Calculated properties

Crystal & Space group & Theory & Result \\
\hline
TcHg₄Cu₈Si₃Te₈Se₈ & C2, no. 5 & r2SCAN+rVV10 & volume of the conventional unit cell 1590 Å³; number of atoms in the cell 64 \\
Ti2AlRh & P4/mmm & AM05 & unit cell volume 59.09 Å³; number of atoms in the cell 4 \\
rutile niobium(IV) oxide & - & r2SCAN+rVV10 & unit-cell volume 70.24 Å³; number of atoms in the cell 6 \\
LuLa₁₅Ba₈O₃₂ & R3̄m, no. 166 & hybrid DFT (HSE06) & unit cell volume (hexagonal axes) 3395 Å³; number of atoms in the cell 168; volume per atom 20.21 Å³ \\
TaTiKO₅ & P2₁/m, no. 11 & r2SCAN+U & unit cell volume 243.8 Å³; number of formula units Z 2 \\
InCsSe & P4/nmm, no. 129 & DFT (r2SCAN) & cell volume V 230.7 Å³; number of formula units Z 2; volume per atom 38.45 Å³ \\
Ti₄AlC₂Sn & P6̄m2, no. 187 & PET-OMat-S (machine-learned potential) & unit cell volume (8 atoms) 116.3 Å³ \\
Al₃PtSc₃Ge₂ & P6̄2m, no. 189 & DFT (r2SCAN) & unit cell volume 157.4 Å³; number of formula units Z 1; volume per atom 17.49 Å³ \\
BaCrSe2 & Pmmn & DFT (r2SCAN) & unit cell volume (Z = 2) 221.2 Å³ \\
Ga2TiO2 & Pmma & DFT (r2SCAN) & unit cell volume (Z = 4) 273.4 Å³; volume per atom 13.67 Å³ \\
bismuth platinate pyrochlore & - & DFT (r2SCAN) & unit-cell volume 1133 Å³; number of atoms in the cell 88 \\
Ni₂Zr₅Tm₄P₄ & P4/mbm, no. 127 & DFT (PBE) & cell volume V 575.1 Å³; number of atoms in the cell 30 \\
ZnFeC₂O₆ & P1̄, no. 2 & r2SCAN+U & conventional cell volume 95.70 Å³; number of atoms in the cell 10; volume per atom 9.570 Å³ \\
HfCrCuS₄ & Imma, no. 74 & DFT (r2SCAN) & unit-cell volume (28 atoms) 522.5 Å³; volume per atom 18.66 Å³ \\
PbSi₅Ge₆ & Cm, no. 8 & DFT-LDA & conventional cell volume 522.8 Å³; number of formula units Z 2 \\
SbF₃ (Swarts reagent) & R3̄, no. 148 & r2SCAN+rVV10 & cell volume V (hexagonal axes) 391.7 Å³; number of atoms in the cell 24; volume per atom 16.32 Å³ \\
NiCo2S4 & Fd-3m & r2SCAN+rVV10 & unit cell volume 795.8 Å³; number of atoms in the cell 56 \\
FeNi₄CuS₈ & F4̄3m, no. 216 & PET-OMAD-S (machine-learned potential) & cell volume (56 atoms) 809.1 Å³; volume per atom 14.45 Å³ \\
Cd₂BaCs₂Te₄ & C2/m, no. 12 & hybrid DFT (HSE06) & unit cell volume (Z = 2) 768.2 Å³ \\
Au₇PdCu & P3̄1c, no. 163 & EAM (force field) & unit-cell volume 291.6 Å³; number of atoms in the cell 18 \\
open-framework elemental silicon (Si24) & - & PET-OMat-S (machine-learned potential) & cell volume (24 atoms) 528.3 Å³ \\
Rb2FeO(PO4) & Cc & r2SCAN+U & unit-cell volume 650.9 Å³; number of atoms in the cell 36 \\
Zn₂Hg₃Mg₂Se₇ & R3m, no. 160 & DFT (r2SCAN) & cell volume (hexagonal axes, Z = 3) 1118 Å³ \\
KNO3 & R32 & DFT (PBE) & volume of the conventional unit cell (hexagonal axes) 270.1 Å³; number of formula units Z 3 \\